Simulation summary

With PET-OMat-S (machine-learned potential), we obtain for CrWMoO₉ (chromium tungsten molybdenum oxide) (space group P2/m, #10) a unit cell volume of 178.9 Å³, a number of atoms in the cell of 12 and a volume per atom of 14.91 Å³. Calculations on the W-Pt-Rh compound WPtRh (space group I4mm, #107) with GGA-PBEsol yield a volume of the unit cell of 87.95 Å³ and a number of formula units Z of 2. Calculations on Nb3VB4O16 (space group P-4m2) with r²SCAN yield a volume of the conventional unit cell of 208.1 Å³ and a number of formula units Z of 1. With GGA-PBEsol, we obtain for SrCaO₂ (strontium calcium oxide) (space group P4/mmm, #123) a cell volume (4 atoms) of 61.14 Å³. Calculations on Sr₂Zn₂Sb₂O (space group P6₃/mmc, #194) with r²SCAN yield a cell volume V of 338.6 Å³ and a number of formula units Z of 2. With r²SCAN, we obtain for CoTh₅Se₄ (cobalt thorium selenide) (space group I4/m, #87) a cell volume V (20 atoms) of 524.4 Å³ and a volume per atom of 26.22 Å³. With r2SCAN+D3(BJ), we obtain for C₈H₇NSe₂ (space group P2₁, #4) a unit cell volume of 424.8 Å³ and a number of formula units Z of 2. With r²SCAN, we obtain for GdO₂ (gadolinium oxide) (space group P4₂/mnm, #136) a conventional cell volume (6 atoms) of 94.99 Å³ and a volume per atom of 15.83 Å³. Calculations on HfPdCuSn2 (space group I-4m2) with GGA-PBEsol yield a volume of the conventional unit cell (Z = 2) of 188.8 Å³. Calculations on alpha-cristobalite SiO2 (space group P41212) with GGA-PBE yield a unit-cell volume of 183.2 Å³ and a number of atoms in the cell of 12. With r2SCAN+rVV10, we obtain for RaNbO₃ (radium niobium oxide) (space group Amm2, #38) a unit-cell volume (Z = 16) of 1149 Å³ and a volume per atom of 14.36 Å³. Calculations on KAgAuP₃ (potassium silver gold phosphide) (space group Cc, #9) with r2SCAN+rVV10 yield a cell volume V of 505.2 Å³, a number of formula units Z of 4 and a volume per atom of 21.05 Å³. Calculations on SnGe₂Si₂ (space group R3m, #160) with HISS yield a conventional cell volume (hexagonal axes) of 706.2 Å³ and a number of atoms in the cell of 30. Calculations on Ag₄C₄N₄Te₃S (space group Pm, #6) with r²SCAN yield a unit cell volume of 393.0 Å³ and a number of atoms in the cell of 16. Calculations on the Ag-In-Al compound AgInAl₃ (space group I4mm, #107) with BEEF-vdW yield a cell volume V of 203.5 Å³ and a number of atoms in the cell of 10. Calculations on V₇SbO₁₂ (space group C2/m, #12) with PBE+U yield a cell volume V (40 atoms) of 439.6 Å³. Calculations on the Ta-V-W compound Ta₂V₃W (space group R-3m, #166) with HSE yield a unit cell volume (hexagonal axes) of 276.5 Å³ and a number of formula units Z of 3. With PBE+D3(BJ), we obtain for Cs2SiTe4 (space group P-1) a cell volume V of 598.5 Å³ and a number of atoms in the cell of 14. Calculations on Zn₃GaAlN₄ (zinc gallium aluminum nitride) (space group Cc, #9) with GGA-PBEsol yield a cell volume V (Z = 4) of 509.3 Å³ and a volume per atom of 14.15 Å³. With r²SCAN, we obtain for TiVO₄ (titanium vanadium oxide) (space group I4₁md, #109) a unit cell volume (Z = 4) of 243.1 Å³. With r²SCAN, we obtain for Li₂NaTa₃O₉ (lithium sodium tantalum oxide) (space group P-3m1, #164) a volume of the conventional unit cell (Z = 1) of 184.0 Å³ and a volume per atom of 12.26 Å³. With PET-OMat-S (machine-learned potential), we obtain for Cs₄Cr₂S₅ (cesium chromium sulfide) (space group Cm, #8) a unit-cell volume (Z = 2) of 917.5 Å³. Calculations on Sn₃Ge₅ (tin germanide) (space group P-43m, #215) with DFT-LDA yield a conventional cell volume (8 atoms) of 206.9 Å³ and a volume per atom of 25.86 Å³. With r²SCAN, we obtain for the Sr-La-Rh compound Sr₃LaRh₈ (space group R3m, #160) a cell volume V (hexagonal axes, 36 atoms) of 680.0 Å³ and a volume per atom of 18.89 Å³. Calculations on In₆SiS (space group P-6m2, #187) with GGA-PBE yield a volume of the unit cell of 246.7 Å³ and a number of formula units Z of 1. With MACE-MPA-0 (machine-learned potential), we obtain for La2BiAs (space group P4/mmm) a unit-cell volume of 133.7 Å³ and a number of atoms in the cell of 4. With r²SCAN, we obtain for UZrTe₈ (uranium zirconium telluride) (space group P4/mcc, #124) a cell volume (20 atoms) of 689.2 Å³. Calculations on the Eu-Pd-Tl compound EuPdTl₂ (space group Cmcm, #63) with GGA-PBE yield a volume of the conventional unit cell (16 atoms) of 412.0 Å³. Calculations on the V-Al compound V₂Al (space group Fmmm, #69) with PET-MAD-S 1.6 (machine-learned potential) yield a unit-cell volume (Z = 4) of 166.4 Å³. With GGA-PBEsol, we obtain for the Th-Sc compound ThSc (space group P4/mmm, #123) a cell volume of 54.31 Å³ and a number of formula units Z of 1. With r²SCAN, we obtain for Na₃BN₂ (space group P2₁/c, #14) a cell volume V (24 atoms) of 325.0 Å³. With r²SCAN, we obtain for Ba2ZnMoO6 (space group Fm-3m) a cell volume of 534.9 Å³, a number of formula units Z of 4 and a volume per atom of 13.37 Å³.